Simulation summary

| crystal | symmetry | system | method | remark | CBM depth below vacuum [eV] |
|---|---|---|---|---|---|
| C<sub>7</sub>H<sub>5</sub>LaO<sub>7</sub>S | P-1, no. 2 | (1-10) surface, 2 H (out of 3 H) termination above H (out of 3 H) and CHO<sub>2</sub>, from the bulk band edges | r2SCAN+rVV10 | - | 2.65 |
| Rb3SmP2S8 | P21 | (10-2) surface, ending in Rb over 2 S, S (out of PS2), Rb, PS (out of PS2) and P, from the bulk band edges | HSE06 | 4f levels left out | 1.95 |
| CaGe<sub>2</sub>O<sub>5</sub> | Pbam, no. 55 | (010) surface, a half layer of Ge<sub>2</sub>O<sub>2</sub> termination above O, from the bulk band edges | r2SCAN | - | 4.59 |
| Mg<sub>6</sub>S<sub>5</sub>Se | C2/m, no. 12 | (010) surface, 11.1 Å slab | PBEsol | - | 3.39 |
| MnNiF<sub>6</sub> | R-3, no. 148 | (11-20) surface, 12.4 Å slab | r2SCAN+rVV10 | - | 8.17 |
| LiGaSi2O6 | C2/c | (001) surface, 9.9 Å film | r2SCAN | - | 3.66 |
| Ba<sub>3</sub>SrTi<sub>4</sub>O<sub>12</sub> | I4mm, no. 107 | (100) surface, a half layer of Ti<sub>4</sub>O<sub>8</sub> termination above Ba<sub>3</sub>SrO<sub>4</sub>, from the bulk band edges | r2SCAN | - | 3.63 |
| InGa<sub>2</sub>As<sub>2</sub>Sb | Cm, no. 8 | (010) surface, 8.4 Å slab | r2SCAN | - | 3.83 |
| Na<sub>3</sub>BrI<sub>2</sub> | I4/mmm, no. 139 | (110) surface, 12.6 Å slab | r2SCAN | - | 1.72 |
| Sr2ZnSb2 | Cmc21 | (100) surface, 4.6 Å film | r2SCAN | - | 1.47 |
| SrCuF4 | I4/mcm | (101) surface, ending in F over Sr, from the bulk band edges | HSE06 | - | 1.95 |
| Cu2CdSnTe3Se | Cm | (010) surface, ending in Cu over 2 Te, from the bulk band edges | r2SCAN+rVV10 | - | 5.15 |
| Sr<sub>3</sub>Ti<sub>2</sub>VO<sub>9</sub> | C2/m, no. 12 | (110) surface, a half layer of O termination above SrVO, from the bulk band edges | r2SCAN+U | - | 4.41 |
| Ba<sub>2</sub>YMoO<sub>6</sub> | P-1, no. 2 | (001) surface, O termination above 2 Ba, from the bulk band edges | HSE06 | - | 1.24 |
| C<sub>5</sub>H<sub>9</sub>Cl<sub>5</sub>MoNO<sub>2</sub> | P2<sub>1</sub>, no. 4 | (100) surface, H termination above H, a half layer of H, 2 C, a half layer of H, OH and Cl, from the bulk band edges | r2SCAN+rVV10 | - | 3.68 |
| MgGa<sub>2</sub>F<sub>6</sub> | C2/c, no. 15 | (31-1) surface, F termination above 2 F, from the bulk band edges | HSE06 | - | 3.12 |
| AgHgPS<sub>4</sub> | Pc, no. 7 | (10-1) surface, a half layer of S termination above 2 S, from the bulk band edges | HSE06 | - | 3.84 |
| Ca<sub>3</sub>Al<sub>2</sub>As<sub>4</sub> | C2/c, no. 15 | (110) surface, Ca termination above As, from the bulk band edges | HSE06 | - | 1.92 |
| Ba<sub>2</sub>LaBiO<sub>6</sub> | C2/m, no. 12 | (001) surface, a half layer of La termination above O, from the bulk band edges | HSE06 | - | 0.60 |
| Ni5O8 | C2/m | (110) surface, ending in O over O and Ni, from the bulk band edges | HSE06 | - | 4.95 |
| Sb2Te2S | Pnma | (110) surface, ending in Te over Te, Sb and Sb, from the bulk band edges | r2SCAN+rVV10 | - | 4.74 |
| MgCd3STe3 | R3m | (11-20) surface, 11.2 Å film | HSE06 | - | 3.73 |
| CuBO<sub>2</sub> | I-42d, no. 122 | (110) surface, 6.1 Å slab | HSE06 | - | 2.73 |
| Sr<sub>4</sub>Ti<sub>3</sub>IrO<sub>12</sub> | P4/m, no. 83 | (110) surface, Sr<sub>4</sub>O<sub>4</sub> termination above 2 O, from the bulk band edges | HSE06 | - | 1.84 |